Simulation summary

MgCd3O4 (Cmmm), temp. 300 K
functional: DFT (r2SCAN)
frequency at 50% cumulative lattice thermal conductivity: 48 cm⁻¹
frequency at 90% cumulative lattice thermal conductivity: 152 cm⁻¹